{"compound": "V₂CaO₆", "space_group": "P3̄, no. 147", "method": "DFT (r2SCAN)", "net moment [μB/formula unit]": 0.00}
{"compound": "NdAlSi2", "space_group": "P-3m1", "method": "HSE12", "remark": "another spin order may be lower", "net moment [μB/formula unit]": 3.10}
{"compound": "PmDyHg2", "space_group": "Fm-3m", "method": "DFT (r2SCAN)", "remark": "4f moments left out", "net moment [μB/formula unit]": 0.00}
{"compound": "Ni₅PdPtCo", "space_group": "P4/mmm, no. 123", "method": "DFT (PBEsol)", "remark": "another spin order may be lower", "total magnetization [μB per formula unit]": 5.42}
{"compound": "OsWRe2O12", "space_group": "R-3m", "method": "DFT (r2SCAN)", "net magnetic moment [μB per formula unit]": 0.00}
{"compound": "InVTe4", "space_group": "P2/m", "method": "PBE+D3(BJ)", "remark": "another spin order may be lower", "magnetic moment [μB/formula unit]": 0.87}
{"compound": "Zr2HSe", "space_group": "P3m1", "method": "BEEF-vdW", "magnetic moment per formula unit [μB]": 0.00}
{"compound": "TaRuBa₂O₆", "space_group": "P4/mmm, no. 123", "method": "DFT (PBEsol)", "remark": "another spin order may be lower", "magnetic moment per formula unit [μB]": 1.00}
{"compound": "Rb3IrF6", "space_group": "P21/c", "method": "DFT (r2SCAN)", "magnetic moment per formula unit [μB]": 0.00}
{"compound": "Al₃Ga₆Cu₄Ni₂", "space_group": "P4/mmm, no. 123", "method": "DFT (r2SCAN)", "net moment [μB/formula unit]": 0.00}
{"compound": "NiZnO₂", "space_group": "P4/mmm, no. 123", "method": "DFT (r2SCAN)", "net magnetic moment [μB/formula unit]": 0.00}
{"compound": "NiFeO₂", "space_group": "P3m1, no. 156", "method": "AM05", "remark": "another spin order may be lower", "magnetic moment [μB per formula unit]": 5.84}
{"compound": "S₂F₄O₂", "space_group": "Cmm2, no. 35", "method": "r2SCAN+D4", "total magnetization [μB per formula unit]": 0.00}
{"compound": "Cr₂Ni₅O₈", "space_group": "P1̄, no. 2", "method": "r2SCAN+U", "total magnetic moment [μB/formula unit]": 8.00}
{"compound": "Ba3SiSe5", "space_group": "I4/mcm", "method": "DFT (r2SCAN)", "net magnetic moment [μB per formula unit]": 0.00}
{"compound": "CrScSe₂S", "space_group": "P1̄, no. 2", "method": "DFT (r2SCAN)", "total magnetic moment [μB per formula unit]": 3.0}
{"compound": "Ga₄Cr₂Sc", "space_group": "I4/mmm, no. 139", "method": "DFT (r2SCAN)", "net magnetic moment [μB/formula unit]": 0.00}
{"compound": "V₂NiAg₂O₇", "space_group": "C2/c, no. 15", "method": "r2SCAN+U", "remark": "the magnetic order is undecided", "magnetic moment per formula unit [μB]": 0.00}
{"compound": "Mg₂Tm₃Li₅N₆", "space_group": "P3̄m1, no. 164", "method": "DFT (r2SCAN)", "remark": "4f moments left out", "total magnetization [μB per formula unit]": 0.00}
{"compound": "NiTi₃Co₄", "space_group": "Im3̄m, no. 229", "method": "vdW-DF-cx", "remark": "another spin order may be lower", "total magnetic moment per formula unit [μB]": 0.79}
{"compound": "Mg3MnS4", "space_group": "P-43m", "method": "DFT (r2SCAN)", "total magnetic moment [μB per formula unit]": 0.00}
{"compound": "ZrSrNaSbO₆", "space_group": "F4̄3m, no. 216", "method": "r2SCAN+rVV10", "net moment [μB/formula unit]": 0.00}
{"compound": "NiMn₃Lu₂Ge₄", "space_group": "C222, no. 21", "method": "DFT (r2SCAN)", "remark": "another spin order may be lower", "magnetic moment [μB per formula unit]": 10.85}
{"compound": "MnScAgCl₆", "space_group": "P312, no. 149", "method": "DFT (PBEsol)", "remark": "another spin order may be lower", "net moment per formula unit [μB]": 5.00}
{"compound": "CrScZnO₄", "space_group": "Imma, no. 74", "method": "r2SCAN+U", "total magnetization [μB per formula unit]": 0.00}
{"compound": "ThCl₂", "space_group": "P3̄m1, no. 164", "method": "rev-vdW-DF2", "net magnetic moment [μB/formula unit]": 0.00}
{"compound": "K2ZnV2O7", "space_group": "C2/c", "method": "r2SCAN+U", "magnetic moment per formula unit [μB]": 0.00}
{"compound": "Ti₃Ba₃O₈", "space_group": "P1̄, no. 2", "method": "r2SCAN+U", "magnetic moment [μB per formula unit]": 0.00}
{"compound": "Heusler AlNbNi₂", "method": "DFT (PBE)", "magnetic moment per formula unit [μB]": 0.00}
{"compound": "BiTaO4", "space_group": "I41/a", "method": "HSE06+D3", "net moment per formula unit [μB]": 0.00}
{"compound": "Al₃FePt₂Hf₃", "space_group": "P6̄2m, no. 189", "method": "r2SCAN+SOC", "remark": "another spin order may be lower", "magnetic moment [μB per formula unit]": 1.15}
{"compound": "MoO₂(HPO₄)·H₂O", "space_group": "P2₁/m, no. 11", "method": "r2SCAN+D4", "net magnetic moment per f.u. [Bohr magnetons]": 0.00}